Computed values

r²SCAN run on EuCdSn (space group P6₃mc) finished: plasma frequency ω_p = 1.47 eV, r.m.s. Fermi speed = 4.20 ×10⁵ m/s, ρλ = 98.9 ×10⁻¹⁶ Ω m², minimum plasma frequency = 1.08 eV, largest intraband plasma frequency = 1.64 eV, ρλ along the most favorable axis = 82.0 ×10⁻¹⁶ Ω m²
r²SCAN run on MnFeSi₂ (space group P4/mmm) finished: bulk modulus B = 251 GPa
HSE06 run on ZnTe (space group F-43m) finished: computed band-gap energy = 2.24 eV; vs experiment: band gap 2.26 eV (298 K)
r²SCAN run on MoRhPdPt (space group P4mm) finished: worst-axis ρ_0λ = 13.2 ×10⁻¹⁶ Ω m²
r²SCAN run on ScNbO4 (space group I41/a) finished: Fröhlich α (electrons) = 4.55, polaron binding energy for electrons = 344 meV, Fröhlich coupling constant α for holes = 3.56, hole polaron binding energy = 264 meV, polaron-renormalised hole mass = 5.0 m_e, mean polar LO phonon energy = 70 meV
r²SCAN run on strontium orthogermanate (space group P2₁/c) finished: Frohlich mass (electron) = 0.41 m_e
r2SCAN+rVV10 run on Tl₃ScU₂Se₆ (space group C2/m) finished: energy above hull (E_hull) = 20 meV atom⁻¹, cohesive energy (E_coh) = 4.56 eV/atom, mass density = 7.78 g/cm3, SOC-corrected formation energy = -1.220 eV/atom
r²SCAN run on CaZr₅C₃ (space group P4/mmm) finished: computed band-gap energy = 0.00 eV
r²SCAN run on Ba₂HoReO₆ (space group Fm3̄m) finished: maximum atomic-sphere spin moment excluding 4f moments = 0.87 Bohr magnetons
r2SCAN+rVV10 with HSE06 band edges run on cinnabar (mercury(II) sulfide), S self-interstitial (Sᵢ), under the most favorable growth conditions for the defect (remark: further charges may be stable) finished: defect formation energy at the valence band maximum (q = +2) = 0.03 eV, defect formation energy at the valence band maximum (q = +1) = 0.79 eV, defect formation energy at the valence band maximum (q = 0) = 1.38 eV, defect formation energy at the valence band maximum (q = -2) = 6.22 eV
PBEsol run on MgRuIn₂ (space group Cmcm) finished: Debye temperature from elastic wave velocities = 281.8 K
HSE06 run on cubic trisilver phosphate finished: computed lowest direct bandgap = 1.91 eV, computed band gap with SOC = 1.76 eV